Formula  Space group  System  Method  Remark  Result
Si(NH3)2F4  P21/c  -  r2SCAN+rVV10  -  bulk modulus B0 18 GPa
AuTiF6  C2/m, monoclinic  -  r2SCAN+U+rVV10  -  E_hull 54 meV atom⁻¹; ρ 5.50 g/cc; ΔHf (incl. SOC) -2.568 eV atom⁻¹
YbAu3Al7  R-3c, rhombohedral  -  DFT-r2SCAN  -  closest Au–Al contact distance 2.58 Å; closest Yb–Au contact distance 3.23 Å
Bi3ScO6  R-3  neutral Sc vacancy  DFT-r2SCAN  -  change in net spin moment caused by a single vacancy 1 μB
Sc2IrO6  P4_2/mnm, tetragonal  for T = 600 K  DFT-r2SCAN  -  cutoff frequency for 50% of the phonon heat transport in 100 nm grains 86 cm-1; cutoff frequency for 90% of the phonon heat transport in 100 nm grains 238 cm-1
FeCo2InC  P4/mmm, tetragonal  -  r2SCAN+SOC  -  orbital moment μL of Co for spins parallel to the a axis 0.039 μB
LiNd5S8  I-4  -  DFT-r2SCAN  -  electron density-of-states effective mass 0.63 m0; effective conduction band density of states (300 K) 1.2e+19 cm^-3; energy difference between the first and second conduction bands 0.18 eV; effective mass of a hole (m*h) 1.1 m0; hole density-of-states effective mass 3.7 m0; effective DOS Nv (T = 300 K) 1.8e+20 cm^-3
In7GaSe4S4  P3m1  at 2 GPa  GW (G₀W₀@PBEsol)  -  calculated smallest valence-to-conduction band gap at the same k-point 1.288 eV
PdPb2 on AlGaN2(0001)  -  -  DFT-r2SCAN  -  specific interfacial energy 1.50 J m-2
Ba2Pt3In5  Ibam, orthorhombic  -  DFT-r2SCAN  -  worst-axis resistivity scaling figure of merit ρ0 × λ 33.1 ×10⁻¹⁶ Ω m²
K3InBr4(100)  I4/mmm, tetragonal  film 9.8 angstroms in thickness  DFT (LDA)  -  CBM depth below vacuum 2.28 eV
SrCa3O4  Pm-3m, cubic  -  DFT-HSE06  -  atomic volume 14.7 A^3/atom
BaMgP2O7  P2_1/c, monoclinic  electrons as charge carriers  HSE06+SOC  -  peak τ-scaled power factor σS²/τ at room temperature 3.0 ×10¹⁰ W/(m K² s); peak τ-scaled power factor σS²/τ at 600 K 8.3 ×10¹⁰ W/(m K² s); peak τ-scaled power factor σS²/τ at 900 K 15 ×10¹⁰ W/(m K² s)
β-Si3N4  -  pair made of an O interstitial and a Si vacancy  DFT-r2SCAN  the host may rearrange around v_Si–O_i(-5); v_Si–O_i(-5) may not be converged; v_Si–O_i can rearrange into a lower defect; v_Si can rearrange into a lower defect; the host may rearrange around O_i(-2)  binding energy Eb for V(Si)^3- + O(i)^2- -> (V(Si)–O(i))^5- (energy released on pairing) -1.01 eV
Sr2Co2Ge2C  C2/m, monoclinic  -  DFT-r2SCAN  -  calculated electronic band gap 0.00 eV
C4H2ON3ClF6  P-1  -  r2SCAN+D4  -  ΔHf -0.85 eV atom⁻¹